Calculated properties

FeGaTeO6 [P-31c, trigonal]; r2SCAN+U; Fe 3d orbital occupancy per atom: 5.6; DOS-weighted average of E − E_VBM over occupied Fe 3d states: -5.94 eV; Ga 4s orbital occupancy per atom: 0.5; DOS-weighted average of E − E_VBM over occupied Ga 4s states: -5.86 eV; Ga 4p orbital occupancy per atom: 0.7; DOS-weighted average of E − E_VBM over occupied Ga 4p states: -3.85 eV
CaNbIr [P4/nmm, tetragonal]; r2SCAN meta-GGA; Fermi-level DOS projected onto Ca 3d orbitals (per eV per Ca atom): 0.40; Fermi-level DOS projected onto Nb 4d orbitals (per eV per Nb atom): 0.85; Fermi-level DOS projected onto Ir 5d orbitals (per eV per Ir atom): 0.26
ZrCoP [Pnma, orthorhombic]; r2SCAN meta-GGA; elastic stiffness C44: 139 GPa; elastic stiffness C55: 124 GPa; elastic stiffness C66: 148 GPa
ordered Hf0.5Zr0.5Au2 [P4/mmm, tetragonal], (100) surface, outermost layer a half layer of ZrAu2, subsurface HfAu2; r2SCAN meta-GGA; specific surface energy: 1.7 J/m2
Cs3Li2PuBr9 [P-3m1]; r2SCAN+rVV10; modulus of the Pu atomic spin moment with SO coupling: 3.81 μB
Ta4CrW3N4 [I4mm, tetragonal]; HISS; DOS within ~0.4 eV of E_F: 0.217 states/eV per atom
ZrNiGe2 [P4/nmm]; HSE06 hybrid DFT; DOS within ~0.4 eV of E_F: 0.455 states/eV per atom
Ba3B6O11(OH)2 [Pc, monoclinic]; r2SCAN meta-GGA; max. polar LO freq.: 3437 cm^-1
Hf2MoGa [P4/mmm, tetragonal]; r2SCAN meta-GGA; mean Bader basin volume V_Bader of Hf: 15.2 Å^3; mean Bader basin volume V_Bader of Mo: 21.9 Å^3; mean Bader basin volume V_Bader of Ga: 20.1 Å^3
Pt9AgIn2 [P4/mmm, tetragonal]; r2SCAN meta-GGA; cell volume per atom: 16 Å³ per atom
CrNbSe4 [P-6m2, hexagonal]; r2SCAN+rVV10; enthalpy of formation: -0.8 eV per atom
HfVSe3Te [P3m1], on the lattice of HfSnSe3Te; r2SCAN+D3(BJ); DOS within ~0.2 eV of E_F: 0.499 states/eV per atom; near-E_F spin polarization: 73.60 %; largest local spin magnetic moment μ_spin: 1.685 μB
C14H10N2O2 [P-1]; r2SCAN+rVV10; shortest C–H distance: 1.08 Å; shortest C–N distance: 1.16 Å; shortest C–O distance: 1.21 Å; first-neighbor distance r(C–C): 1.37 Å
InNb4S8 [F-43m, cubic]; r2SCAN meta-GGA; electric field gradient (EFG) V_zz at indium nuclei: 0.00 ×10²¹ V/m²; electric field gradient (EFG) V_zz at niobium nuclei: 1.87 ×10²¹ V/m²; (V_xx − V_yy)/V_zz at the Nb site: 0.00; magnitude of C_Q(Nb): 14.4 MHz; highest nuclear quadrupole resonance frequency of niobium: 2.41 MHz
LaAsP4 [P2_1/m, monoclinic]; r2SCAN meta-GGA; elastic stiffness C44: 31.3 GPa; elastic stiffness C55: 26.6 GPa; elastic stiffness C66: 34.6 GPa; elastic stiffness C15: -20.6 GPa; elastic stiffness C25: -2.9 GPa; elastic stiffness C35: -11.0 GPa
Rb2TlInBr4 [P2/m, monoclinic], on the lattice of K2TlInBr4; DFT (PBEsol); lowest optical-branch frequency at the BZ center (negative for an imaginary mode): 14.08 cm^-1; ε_∞ (isotropic average): 3.833; static refractive index n(0) averaged over directions: 1.958